Simulation summary

DFT (PBEsol) predicts that rhombohedral Al2BiLaO6 in R3 (+3% biaxial strain in the (0001) plane, other dimensions held) has a static εr of 60.

DFT (PBEsol) predicts that rhombohedral ordered Zr0.5Ti0.5PdSi in R3m (+0.8% biaxial strain in the (11-20) plane) has a mean atomic volume of 18 Å³/atom.